HSE06 gives the (10-10) surface of KRhSe2 (space group P-3m1) (13.2 Å film) a conduction band minimum below the vacuum level of 2.93 eV.